Simulation summary

We ran r2SCAN with HSE06 band edges on interstitial Cl in RbZn(HSeO3)2Cl in P2/c (remark: further charges may be stable) and found that its emission linewidth at 300 K for electron capture by the 0 charge state is 0.78 eV.

We ran r2SCAN+U+rVV10 on CrI2 in C2/m and found that its in-plane conduction-band effective mass is 1.2 m_0, its DOS effective mass m<sub>d</sub>* of the conduction band is 6.3 m_0, its CB effective density of states at 300 K is 4e+20 cm⁻³, its E(next same-spin CB) − E(lowest CB) is 2.14 eV, its hole effective mass is 1.7 m_0 and its hole eff. mass (in-plane) is 1.5 m_0.

We ran r2SCAN on the (010) surface plane of Sr<sub>2</sub>IrAuIn<sub>4</sub> intermetallic in No. 38 (11.2 Å slab) and found that its mean NN distance is 2.853 Å, its extent of the slab's atomic coordinates along the surface normal is 9.266 Å and its closest atom–atom distance is 2.693 Å.

We ran r2SCAN on a neutral cobalt vacancy (VCo) in cobalt copper aluminum germanide Co<sub>21</sub>Cu<sub>6</sub>Al<sub>25</sub>Ge<sub>2</sub> in No. 47 (at the Co-rich extreme) and found that its E<sub>f</sub> is 1.0 eV.

When C8H20AuF6N4P in C2/m is calculated with r2SCAN+rVV10, the energy above the convex hull is 154 meV per atom, the crystal binding energy relative to isolated atoms is 4.15 eV/atom, the crystallographic density D<sub>x</sub> is 2.39 g cm⁻³ and the E<sub>form</sub> (SOC) is -0.638 eV/atom.

We ran HSE06 on Na2IrH5 in Pnma and found that its calculated electronic band gap is 4.1 eV.

When the (010) surface plane of Fe<sub>5</sub>Ir intermetallic in No. 65 (top layer 2 Fe, then FeIr) is calculated with r2SCAN, the local magnetic moment of the topmost Fe atoms is 3.26 μ_B and the local magnetic moment of the topmost Ir atoms is 0.81 μ_B.

We ran r2SCAN on Y<sub>3</sub>Cu<sub>2</sub>Ga<sub>3</sub> intermetallic in No. 63 and found that its plasma energy is 3.14 eV, its RMS Fermi velocity is 3.83 ×10⁵ m/s, its electrical resistivity times electron MFP is 20.6 ×10⁻¹⁶ Ω m², its ħω_p,min is 2.40 eV, its largest principal value of ω<sub>p</sub> is 4.11 eV and its ρλ product along the best axis is 12.4 ×10⁻¹⁶ Ω m².